First-principles data

When Cs2RbNa3As2 in R-3m (temperature: 300) is calculated with PET-OMAD, anharmonic (SCPH), at 300 K (on a structure that the potential relaxed and DFT didn't), the equilibrium volume at 300 K (SCPH, MLIP) is 39.95 Å³/atom.
When CsCaBr3 (cesium calcium bromide) in Pm-3m, No. 221 (temperature: 300) is calculated with PET-OMAD, anharmonic (SCPH), at 300 K (on a structure that the potential relaxed and DFT didn't), the equilibrium volume at 300 K (SCPH, MLIP) is 36.74 Å³/atom.
When LiPrCl4 in P-6 (temperature: 300) is calculated with PET-OMat, anharmonic (SCPH), at 300 K, on a structure that the potential relaxed and DFT didn't, the equilibrium volume at 300 K (SCPH, MLIP) is 23.70 Å³/atom.
When Sr2ScAsO6 in Fm-3m, No. 225 (temperature: 300) is calculated with PET-OMAD, anharmonic (SCPH), at 300 K, on a structure that the potential relaxed and DFT didn't, the equilibrium volume at 300 K (SCPH, MLIP) is 12.11 Å³/atom.